DFT results

compound	symmetry	case	experiment	functional	min. optical phonon freq. at Γ (imag. as negative) [cm⁻¹]	mean clamped-ion dielectric constant	isotropically averaged refractive index n(λ → ∞)
wurtzite GaP	P63mc	at 0.5 GPa	GaP (F-43m) at ambient pressure: refractive index = 3.31; GaP (zincblende, F-43m) at ambient pressure: electronic permittivity = 9.11 (300 K, derived from refractive index data)	PBEsol+D4	71.64	10.25	3.202